r²SCAN predicts that HfW2C2 (space group Immm) (keeping the TiW2C2 lattice) has a softest optical mode frequency at q = 0 (negative if unstable) of 156.1 cm⁻¹. rVV10 predicts that Br3F (space group Cmc2_1) has a softest optical mode frequency at q = 0 (negative if unstable) of 15.26 cm⁻¹. r²SCAN predicts that ZrZnBi (space group I4/mmm) has a softest optical mode frequency at q = 0 (negative if unstable) of 61.63 cm⁻¹. PBEsol gives RbK2H2F (space group I4/mmm) (+1.5% biaxial strain in the (001) plane) a softest optical mode frequency at q = 0 (negative if unstable) of 61.46 cm⁻¹, a mean high-frequency relative permittivity of 2.580, a polarization-averaged long-wavelength refractive index of 1.606 and a refractive index difference ne − no of 0.001. PET-OMat-S (machine-learned potential) predicts that VCo3Al2 (space group P4/mmm) (uniaxial strain ε = -1.2% along [001]) has a softest optical mode frequency at q = 0 (negative if unstable) of 151.1 cm⁻¹. r²SCAN predicts that Si2CN4 (space group Aea2) (uniaxial strain ε = -2.4% along [100]) has a softest optical mode frequency at q = 0 (negative if unstable) of 99.11 cm⁻¹. PET-OMat-S+D3(BJ) (machine-learned potential) predicts that Ga2AlTe3 (space group C2/m) has a softest optical mode frequency at q = 0 (negative if unstable) of 37.93 cm⁻¹. PET-MAD-S 1.6 (machine-learned potential) gives Hf3TaC4 (space group P4/mmm) a softest optical mode frequency at q = 0 (negative if unstable) of 98.11 cm⁻¹. HSE06 predicts that Sc2Cu2S2TeSe (space group Cm) has a softest optical mode frequency at q = 0 (negative if unstable) of 68.90 cm⁻¹. LDA gives BaPdHgIn (space group R3m) a softest optical mode frequency at q = 0 (negative if unstable) of 47.95 cm⁻¹. r2SCAN+D3(BJ)-ATM predicts that Mg2Hf2GeO8 (space group C2) has a softest optical mode frequency at q = 0 (negative if unstable) of 94.86 cm⁻¹, a mean high-frequency relative permittivity of 3.575 and a polarization-averaged long-wavelength refractive index of 1.891. PET-OMAD-S+D3(BJ) (machine-learned potential) gives Ba2HfSe4 (space group I4/mmm) (+0.5% biaxial strain in the (001) plane) a softest optical mode frequency at q = 0 (negative if unstable) of 32.52 cm⁻¹.